DFT results

Crystal & Space group & Method & Result \\
\hline
TcCdO$_{4}$ & C2/c & HSE & sizes of the largest moments within atomic spheres (Tc) 0.43 μB \\
MoVSr$_{2}$O$_{6}$ & Fmm2 & HSE & sizes of the largest moments within atomic spheres (V) 1.41 μB; sizes of the largest moments within atomic spheres (Mo) 0.86 μB \\
ZnV$_{3}$O$_{13}$P$_{3}$ & P2$_{1}$/m & HSE & sizes of the largest moments within atomic spheres (V) 1.59 μB \\
V$_{2}$In$_{3}$F$_{9}$ & R$\bar{3}$c & HSE & sizes of the largest moments within atomic spheres (V) 1.51 μB \\
GaCuCsF$_{6}$ & Imma & HSE & sizes of the largest moments within atomic spheres (Cu) 0.83 μB \\
KCuSbCl6 & P1 & HSE & sizes of the largest moments within atomic spheres (Cu) 0.66 μB \\
Rb2V4O9 & P42/m & HSE & sizes of the largest moments within atomic spheres (V) 0.69 μB \\
FeTiSbO6 & P-31c & HSE & sizes of the largest moments within atomic spheres (Fe) 4.14 μB \\
NaC6O2Br4 & P21/c & HSE & sizes of the largest moments within atomic spheres (O) 0.11 μB \\
CrCdRbF$_{6}$ & Imma & HSE & sizes of the largest moments within atomic spheres (Cr) 2.41 μB \\
FeMnBr$_{4}$ & C2/m & HSE & sizes of the largest moments within atomic spheres (Mn) 4.56 μB; sizes of the largest moments within atomic spheres (Fe) 3.65 μB \\
Na$_{6}$PF$_{12}$ & P$\bar{1}$ & HSE & sizes of the largest moments within atomic spheres (F) 0.47 μB \\
Nb$_{2}$NiO$_{6}$ & P$\bar{1}$ & HSE & sizes of the largest moments within atomic spheres (Ni) 1.71 μB \\
Ti$_{3}$AgTe$_{6}$ & R$\bar{3}$ & HSE & sizes of the largest moments within atomic spheres (Ti) 0.77 μB \\
Cr$_{2}$CaRb$_{3}$Br$_{9}$ & P$\bar{3}$m1 & HSE & sizes of the largest moments within atomic spheres (Cr) 3.61 μB \\
TaBa$_{2}$Se$_{2}$S$_{2}$ & I4/mmm & HSE & sizes of the largest moments within atomic spheres (Ta) 0.31 μB \\
CrZnMg$_{6}$O$_{8}$ & P4/mmm & HSE & sizes of the largest moments within atomic spheres (Cr) 3.19 μB \\
CoPbKCl$_{5}$ & C2/c & HSE & sizes of the largest moments within atomic spheres (Co) 2.61 μB \\
SnCrLiCl$_{6}$ & P$\bar{3}$1c & HSE & sizes of the largest moments within atomic spheres (Cr) 2.78 μB \\
UYBa$_{2}$O$_{6}$ & I4/m & HSE & sizes of the largest moments within atomic spheres (U) 0.88 μB \\
ordered CeBr$_{0.5}$Cl$_{2.5}$ & Pm & HSE & sizes of the largest moments within atomic spheres (Ce) 0.99 μB \\
RuTlRb$_{2}$Cl$_{6}$ & I4/m & HSE & sizes of the largest moments within atomic spheres (Ru) 0.75 μB \\
NbCs$_{2}$Cl$_{4}$F$_{2}$ & I4/mmm & HSE & sizes of the largest moments within atomic spheres (Nb) 0.42 μB \\
C$_{4}$H$_{8}$CoO$_{7}$ & P$\bar{1}$ & HSE & sizes of the largest moments within atomic spheres (Co) 2.64 μB \\
CrSr$_{2}$Cl$_{6}$ & P2$_{1}$/c & HSE & sizes of the largest moments within atomic spheres (Cr) 3.43 μB \\
NiRb$_{2}$HCl$_{6}$ & C2/m & HSE & sizes of the largest moments within atomic spheres (Ni) 1.10 μB \\
Nb$_{4}$InTe$_{8}$ & Imm2 & HSE & sizes of the largest moments within atomic spheres (Nb) 0.43 μB \\
AuSrF$_{4}$ & I4/mcm & HSE & sizes of the largest moments within atomic spheres (Au) 0.61 μB \\
Cr$_{2}$Ca$_{3}$O$_{7}$ & I4/mmm & HSE & sizes of the largest moments within atomic spheres (Cr) 1.62 μB \\
Ba$_{2}$N$_{2}$I & C2/c & HSE & sizes of the largest moments within atomic spheres (N) 0.12 μB \\
WTlK$_{2}$Br$_{8}$ & P$\bar{1}$ & HSE & sizes of the largest moments within atomic spheres (W) 1.20 μB; sizes of the largest moments within atomic spheres (Tl) 0.18 μB; sizes of the largest moments within atomic spheres (Br) 0.15 μB \\
KMnBr5 & P-1 & HSE & sizes of the largest moments within atomic spheres (Mn) 3.97 μB \\